Calculated properties

At the r2SCAN+rVV10 with HSE06 band edges level, a hexagonal GaN(10-10)/GdNbO4(110) heterostructure (remark: 4f levels left out) shows a valence band offset Ev(GaN) − Ev(GdNbO4) of 1.53 eV and a conduction band offset Ec(GaN) − Ec(GdNbO4) of -0.457 eV.

At the r2SCAN+rVV10 with HSE06 band edges level, a RbBr(100)/Bi2MgO6(100) heterostructure shows a valence band offset Ev(RbBr) − Ev(Bi2MgO6) of 0.465 eV and a conduction band offset Ec(RbBr) − Ec(Bi2MgO6) of 4.76 eV.

At the r2SCAN+rVV10 with HSE06 band edges level, a Te(10-10)/GeS(100) heterostructure shows a valence band offset Ev(Te) − Ev(GeS) of 0.44 eV and a conduction band offset Ec(Te) − Ec(GeS) of -0.84 eV.

At the r2SCAN+rVV10 with HSE06 band edges level, a BaGeF6(10-10)/SrO2(001) heterostructure shows a valence band offset Ev(BaGeF6) − Ev(SrO2) of -4.31 eV and a conduction band offset Ec(BaGeF6) − Ec(SrO2) of -0.46 eV.

According to r2SCAN+rVV10 with HSE06 band edges, a NaCl(110)/LiO(11-20) heterostructure has a valence band offset Ev(NaCl) − Ev(LiO) of -2.25 eV and a conduction band offset Ec(NaCl) − Ec(LiO) of 0.0727 eV.

At the r2SCAN+rVV10 with HSE06 band edges level, a ZnTe(100)/SrTiO3(100) heterostructure shows a valence band offset Ev(ZnTe) − Ev(SrTiO3) of 2.06 eV and a conduction band offset Ec(ZnTe) − Ec(SrTiO3) of 0.76 eV.

According to r2SCAN+rVV10 with HSE06 band edges, Pnma TlAgTe(001) on P-3m1 HfS2(0001) has a valence band offset Ev(TlAgTe) − Ev(HfS2) of 1.42 eV and a conduction band offset Ec(TlAgTe) − Ec(HfS2) of 0.45 eV.

According to r2SCAN+rVV10 with HSE06 band edges, I41/a SrMoO4(001) on F-43m GaAs(110), fit 2 has a valence band offset Ev(SrMoO4) − Ev(GaAs) of -3.93 eV and a conduction band offset Ec(SrMoO4) − Ec(GaAs) of -0.0581 eV.